First-principles data

Task: estimate the DFT (r2SCAN) result for tetragonal Fe8 Ga4 Y1 in No. 139.
Answer: conventional cell volume (Z = 2) 365.0 Å³

Q: What does DFT (PBEsol) give for tetragonal P2 Sc1 Ti2 Zr1 in No. 107?
A: The conventional cell volume is 191.9 Å³ and the number of formula units Z is 2.

Q: What does DFT (r2SCAN) give for orthorhombic Hf3 Ti5 Zn2 in No. 38 (remark: doubtful: it relaxed to a cell whose proportions differ from the given one's by over 8%)?
A: The conventional cell volume is 363.2 Å³ and the number of formula units Z is 2.

Task: estimate the hybrid DFT (HSE06) result for monoclinic Li1 O8 P3 in No. 12 (remark: doubtful: it relaxed to a cell whose proportions differ from the given one's by over 8%).
Answer: conventional cell volume 289.8 Å³ and number of formula units Z 2

Q: What does DFT (PBEsol) give for trigonal As1 Ga2 N1 in No. 156?
A: The conventional cell volume (4 atoms) is 66.53 Å³ and the volume per atom is 16.63 Å³.

Task: estimate the SCAN+rVV10 result for rutile tantalum dioxide.
Answer: conventional cell volume 69.68 Å³ and number of formula units Z 2

Task: estimate the PET-OMat-S (machine-learned potential) result for orthorhombic Ba3 Mo1 N3 in No. 63.
Answer: conventional cell volume (28 atoms) 651.4 Å³

Task: estimate the DFT (r2SCAN) result for rhombohedral Fe4 Ge1 Mn2 Si1 in No. 166.
Answer: conventional cell volume (hexagonal axes, 24 atoms) 279.8 Å³ and volume per atom 11.66 Å³

Task: estimate the DFT (PBEsol) result for trigonal Ca1 Hf1 N2 O8 in No. 147.
Answer: conventional cell volume (12 atoms) 129.1 Å³ and volume per atom 10.76 Å³

Task: estimate the DFT (PBEsol) result for trigonal Cd2 Mg1 O3 in No. 164.
Answer: conventional cell volume 70.89 Å³ and number of formula units Z 1

Q: What does r2SCAN+rVV10 give for monoclinic Be2 Cd1 Mg1 Te4 in No. 7?
A: The conventional cell volume is 441.9 Å³, the number of formula units Z is 2 and the volume per atom is 27.62 Å³.

Q: What does r2SCAN+rVV10 give for LiAg3O2 in Ibam?
A: The conventional cell volume (Z = 4) is 329.0 Å³.